| crystal | symmetry | theory | unit cell volume (hexagonal axes) [Å³] | number of atoms in the cell |
|---|---|---|---|---|
| Ni2TeSe3 | R-3m, rhombohedral | r²SCAN+rVV10 | 731.4 | 36 |